Task: estimate the PBEsol result for MnPtSrGe2 [I-4m2] (remark: doubtful).
Answer: magnetocrystalline anisotropy energy E_MCA (positive favors an easy axis) -0.039 meV per atom and MCA energy density (+ easy axis, − easy plane) -0.326 MJ/m³